| formula | space group | system | theory | remark | result |
|---|---|---|---|---|---|
| tetragonal Mg₅Ag₄Ga₄ | No. 87 | - | r²SCAN | - | V/N 18.9 A^3/atom |
| triclinic Ag₈In₂Sn | No. 2 | neutral vacant In site (Va_In), 33-atom simulation cell | HSE06 | - | DOS within ~0.4 eV of EF 0.247 states/eV per atom |
| LaAg3Ga3 | P21/m | - | r²SCAN | - | CIELAB lightness 81; CIELAB red-green coordinate a* 0.00; CIELAB b* 2; C*ab 2 |
| Nb2FePt9 | P4/mmm | - | r2SCAN+SOC | - | Nb orbital moment for magnetization along the c axis -0.002 μ_B; orbital moment μL of Nb for b-axis magnetisation -0.001 μ_B |
| Ti2S3 | C2/m | - | r²SCAN | - | magnetization M 0.00 μ_B/atom |
| rhombohedral KPaS₃ | No. 148 | - | r2SCAN+rVV10 shifted to the HSE06 gap | - | no(589 nm) 2.53; refractive index at 589 nm for light polarized along c 2.25 |
| tetragonal Mo₅B₂As | No. 140 | - | r²SCAN | metallic, and in good metals electrons carry most of the heat | B/G ratio 2.50; longitudinal sound velocity 6.66 km s⁻¹; shear-wave speed cs 3.40 km s⁻¹; Debye sound velocity vD 3.81 km s⁻¹; θD 485 K; lower limit of lattice thermal conductivity 1.4 W/(m K) |
| CTiV | P-3m1 | 4 + 4 superlattice | PBEsol | - | DOS within ~0.4 eV of EF 0.804 states/eV per atom |
| LiNi3Zn2 | P-3m1 | spin-orbit: if heavy | r²SCAN | - | electrical resistivity due to phonon scattering at 300 K in the direction of highest conductivity (r²SCAN plus any spin-orbit coupling correction) 4.99 uOhm cm; resistivity anisotropy ρ_max/ρ_min (r2SCAN, with any spin-orbit correction) 1.29; electron-phonon resistivity at 77 K in the Ziman approximation 0.91 uOhm cm; phonon-limited TCR at 300 K (r2SCAN, including any SOC correction) 0.363 % per K; Drude momentum relaxation time of electrons at 300 K in r2SCAN, with any spin-orbit coupling correction included 37.5 fs; r2SCAN plasma energy including any spin-orbit correction 4.92 eV |
| rhombohedral SrGe₇P₁₂ | No. 148 | - | r2SCAN shifted to the HSE06 gap | - | calculated optical absorption onset relative to Eg 0.15 eV; absorption threshold for vertical transitions at α = 10 μm⁻¹ 2.27 eV; linear absorption coefficient (direct transitions, 589 nm) 4.9 per μm; maximum theoretical PV efficiency for a 0.5-micrometer-thick absorber (direct absorption only) 24.9 % |
| monoclinic NaCrCl₄ | No. 15 | - | r2SCAN+U+rVV10 | - | average Bader volume per Na atom 8.9 Å^3; average Bader volume per Cr atom 9.1 Å^3; average Bader volume per Cl atom 30.5 Å^3 |
| tetragonal K₂CrBr₄ | No. 123 | - | r2SCAN+U+rVV10 | - | conduction-band effective mass 7.60 m_0 |
| Pmc2₁ InGaN₂(100) [wurtzite (11-20)] grown on I4̄2d ZnGeP₂(101) | - | - | r2SCAN+rVV10 with HSE06 band edges | - | valence band offset ΔEv (positive if lower in the substrate) -0.819 eV; conduction band offset ΔEc (positive if lower in the substrate) -1.09 eV |
| rhombohedral InGa₂Al₃P₆ | No. 146 | - | PET-MAD-S 1.6+D3(BJ) (machine-learned potential) | - | G_Hill 45.11 GPa; VRH-averaged elastic modulus E 114.0 GPa; stiffness matrix element C11 146.3 GPa; stiffness matrix element C12 55.58 GPa; stiffness matrix element C13 36.64 GPa; stiffness matrix element C33 172.0 GPa |
| Sc2Ga3Al3 | Pmmm | - | r²SCAN | - | orbital-resolved DOS at EF for Sc 3d (eV⁻¹ per Sc atom) 0.52; orbital-resolved DOS at EF for Ga 4s (eV⁻¹ per Ga atom) 0.064; orbital-resolved DOS at EF for Ga 4p (eV⁻¹ per Ga atom) 0.17; orbital-resolved DOS at EF for Al 3p (eV⁻¹ per Al atom) 0.19 |
| orthorhombic TlIn₂F₇ | No. 65 | - | r2SCAN+rVV10 | - | B0 85 GPa |
| monoclinic MgSbSe₂Br | No. 12 | - | PBEsol | without LO-TO splitting | maximum zone-center phonon frequency (no LO-TO splitting) 288 cm^-1 |
| monoclinic TlBiCl₄ | No. 15 | - | r2SCAN+rVV10 | - | effective mass of electrons at an angle of 5° to the crystallographic a axis 1.1 m_0; conduction-band effective mass along b 1.5 m_0; me* (5° from c*) 2.7 m_0 |
| Fm-3m LaTe(100) on Fm-3m Co(111) | - | - | r2SCAN+rVV10 | - | work of separation 1.97 J/m^2; minimum distance across the interface d_min 2.61 angstrom; contact potential difference Φ(film) − Φ(substrate) -2.12 eV |
| cubic zinc hexafluorosilicate | No. 225 | - | r²SCAN | without LO-TO splitting | maximum zone-center phonon frequency (no LO-TO splitting) 743 cm^-1 |
| Cc Cu₂GeS₃(010)/C222₁ BaNb₂O₆(010) | - | - | r2SCAN+rVV10 | - | work of separation 0.769 J/m^2; minimum distance across the interface d_min 1.84 angstrom; interfacial dipole 1.49 eV |
| WAl2 | Cmcm | - | MACE-MPA-0 (machine-learned potential) | without LO-TO splitting | maximum zone-center phonon frequency (no LO-TO splitting) 382 cm^-1 |
| tetragonal CeBiPuO₂ | No. 107 | - | r²SCAN | - | magnitude of ms(Ce) with SOC 0.76 μ_B; magnitude of ms(Pu) with SOC 4.09 μ_B; spin contribution to the total magnetic moment with SOC 5.47 μB per formula unit |
| Y2AgSn | Amm2 | - | r²SCAN | - | shear modulus of elasticity 38.0 GPa; Young's modulus 96.2 GPa; Poisson's ratio 0.27; mass density 6.31 g/cm3; bulk modulus (K) 67.6 GPa; AU 0.66 |
| C-type yttrium oxide | - | H-N pair (Hᵢ–N_O) | PBE0 | the host may rearrange around N_O–H_i(+5); N_O–H_i(+5) may not be converged | (+5/+4) CTL above the VBM 1.28 eV |
| triclinic AlPSe₃S | No. 1 | - | r²SCAN | - | powder d_eff 26.9 pm/V; maximum SHG coefficient d for parallel pump and harmonic polarizations 43.7 pm/V; Miller δ 0.244 pm/V |
| YbCuAs2 | P4/nmm | - | r²SCAN | - | distance between the nearest copper and arsenic atoms 2.46 angstrom; shortest As–As distance 2.76 angstrom; distance between the nearest ytterbium and arsenic atoms 2.95 angstrom |
| (110)-oriented tetragonal Ti₃FeRh₂ surface | No. 123 | 6.2 Å slab | r2SCAN+rVV10 | - | workfunction 4.51 eV |
| Li4Pt3O8 | R-3m | - | r2SCAN+SOC | - | hole-band spin splitting 0.00 meV; spin-splitting parameter α of the valence band 0.00 eV Å; conduction-band spin splitting 0.00 meV; conduction-band spin-splitting constant α 0.00 eV Å |
| cubic Si₄GeC₃ | No. 215 | -1.6% isotropic strain within the (001) plane | optB88-vdW | - | V/N 12.6 A^3/atom |
| Zn3WN4 | Pmn21 | C on N's site, site 4b at 0.24 0.67 0.62 | r2SCAN with HSE06 band edges | further charges may be stable | zero-phonon line for electron capture in charge state 0 2.78 eV; relaxation energy E_rel (electron capture, initial charge 0) 0.34 eV; average phonon energy ⟨ħω⟩ for electron trapping at a defect of charge 0 67 meV; lower-bound Huang-Rhys factor for capture of an electron by the defect with charge 0 5.1; classical electron capture barrier for charge state 0 4.36 eV; emission peak energy for radiative electron capture in charge state 0 2.44 eV |
| Pm3̄m LaMg(110)/I4̄2d MgSiAs₂(110), fit 2 | - | - | r2SCAN+rVV10 | - | minimum distance across the interface d_min 2.82 angstrom; interfacial dipole -0.979 eV |